Computed values

Sr3ZnTa2O9 (P-3m1), (0001) surface, ending in half a plane of Zn over Sr
functional: r²SCAN
unoccupied surface-state depth (E_c − E_ss): 0.58 eV
azimuthally averaged tensile surface stress: -0.8 N/m

monoclinic Ni2Te3O8 (No. 15), (110) surface plane, O-terminated, with Ni beneath
functional: r²SCAN+U
unoccupied surface-state depth (E_c − E_ss): 0.32 eV
azimuthally averaged tensile surface stress: -0.1 N/m

orthorhombic Al2Te2Se (No. 44), (010) surface plane, AlTe-terminated, with Se beneath
functional: r²SCAN+rVV10
unoccupied surface-state depth (E_c − E_ss): 0.12 eV
azimuthally averaged tensile surface stress: 0.5 N/m

orthorhombic diantimony trioxide (No. 56), (010) surface plane, O-terminated, with Sb beneath
functional: r²SCAN
unoccupied surface-state depth (E_c − E_ss): 0.11 eV
azimuthally averaged tensile surface stress: -0.4 N/m

orthorhombic MnFe3O5 (No. 63), (132) surface plane, terminated by O (out of FeO), with Fe (out of FeO) and O beneath
functional: r²SCAN+U
unoccupied surface-state depth (E_c − E_ss): 0.25 eV
azimuthally averaged tensile surface stress: 1.4 N/m

KGdGeS4 (P21), (10-4) surface, ending in K (out of K2Gd2) over S, half a plane of K2Gd2, Ge, 3 S, S, 3 S, Ge, KGd2 (out of K2Gd2) and Ge
functional: r²SCAN+rVV10
unoccupied surface-state depth (E_c − E_ss): 0.26 eV
azimuthally averaged tensile surface stress: -0.1 N/m

tetragonal MnSnGeO6 (No. 102), (110) surface plane, terminated by 2 O, with O beneath
functional: r²SCAN+U
unoccupied surface-state depth (E_c − E_ss): 0.79 eV
azimuthally averaged tensile surface stress: 1.1 N/m

NiSb2F8 (C2/c), (001) surface, ending in F over F
functional: r²SCAN+U
unoccupied surface-state depth (E_c − E_ss): 0.76 eV
azimuthally averaged tensile surface stress: 0.0 N/m